DFT results

Task: estimate the hybrid DFT (HSE06) result for HgLi2GeSe4 (I-42m, no. 121).
Answer: total spin moment per formula unit 0.00 μB

Task: estimate the r²SCAN+rVV10 result for CaIn2S4 (Pnma).
Answer: total spin moment per formula unit 0.00 μB

Task: estimate the DFT (r2SCAN) result for BeSc2Si (P2_1/m, no. 11).
Answer: total spin moment per formula unit 0.55 μB

Q: What does DFT (PBEsol) give for Co2Al (Cmmm)?
A: The total spin moment per formula unit is 1.92 μB.